DFT results

With HSE, we obtain for the rhombohedral chromic sulphate (10-14) surface in R-3 (O-terminated, with CrO₂ beneath, from the bulk band edges) a surface ionization energy of 8.52 eV. Calculations on a D022 NbGa₃(001)/trigonal Si₃N₄(10-10) stack with r2SCAN+rVV10 yield a shortest distance across of 1.87 Å and an interface dipole of -0.51 eV. Calculations on PdSbS in Pca21 with r²SCAN yield a mean Bader charge (Pd) of -0.07 e, a mean Bader charge (Sb) of 0.74 e and a mean Bader charge (S) of -0.67 e. Calculations on rhombohedral Sr₃MgPtO₆ in R-3c (for T = 600 K) with r²SCAN yield a lattice thermal conductivity (a) of 2.4 W/(m K), a lattice thermal conductivity (b) of 2.4 W/(m K) and a lattice thermal conductivity (c) of 3.4 W/(m K). With r²SCAN, we obtain for AgZn2InTe4 in I-42m a powder d of 78.7 pm/V, a largest d with pump and harmonic polarised alike of 108 pm/V and a Miller ratio of 0.173 pm/V. With r²SCAN, we obtain for α-manganese gallium sulfide a bulk modulus of 46 GPa. Calculations on the (010) surface of Hf(CN2)2 in Pbcn with r2SCAN+rVV10 yield a surface ionization energy of 6.82 eV. With r²SCAN, we obtain for orthorhombic La₅MgIn₆ in Immm a colour CIELAB (L*) of 83, a colour CIELAB (a*) of -2, a colour CIELAB (b*) of 4 and a colour CIELAB (C*) of 5. Calculations on rhombohedral NaLi₂BiCl₆ in R3 with GGA-PBEsol yield a lowest optical phonon at the zone centre (negative if imaginary) of 77.84 cm⁻¹, a mean electronic relative permittivity of 3.477, a long-wavelength refractive index (mean over directions) of 1.865 and a birefringence (extraordinary less ordinary index) of -0.046. Calculations on B8 magnesium telluride with HSE yield an electronic permittivity of 7.75, a refractive index of 2.78, a birefringence of 0.019, a reflectance below the gap of 0.222 and an electronic polarisability of 8.60 Å³ per formula unit. Calculations on the (11-20) surface of WMo2CrN4 in P-6m2 (7.0 Å film) with DFT-LDA yield a calculated band gap of 0.00 eV. Calculations on tetragonal ordered Pd₅AuSe₀.₅S₀.₅ in I4/mmm (uniaxially strained by -1% along [001]) with GGA-PBEsol yield a volume of 15.4 Å³ per atom.